UMo6S8 (R-3) was studied in DFT (r2SCAN), where its 6d orbital population per U atom (occupied states) equals 2.0, its 5f orbital population per U atom (occupied states) equals 3.1, its occupied U 5f band center relative to the Fermi level equals -0.41 eV, its 4d orbital population per Mo atom (occupied states) equals 5.2, its occupied Mo 4d band center relative to the Fermi level equals -2.67 eV and its 3p orbital population per S atom (occupied states) equals 4.5.
Within DFT (r2SCAN), Lu<sub>2</sub>TiO<sub>5</sub> (Pnma, #62) is found to have a C<sub>44</sub> of 112 GPa, a C<sub>55</sub> of 59.4 GPa and a C<sub>66</sub> of 71.0 GPa.
I4/mmm Bi2O2Se(101) on Fm-3m MgSe(100) was studied in r2SCAN+rVV10, where its separation work equals 0.49 J/m², its minimum interfacial distance equals 2.02 Å and its interface dipole Δ equals -0.85 eV.
Mg<sub>2</sub>CoRhAs<sub>2</sub> (Ibam, #72) was studied in DFT (r2SCAN), where its distance between the nearest cobalt and arsenic atoms equals 2.40 Å, its distance between the nearest rhodium and arsenic atoms equals 2.57 Å and its distance between the nearest magnesium and arsenic atoms equals 2.69 Å.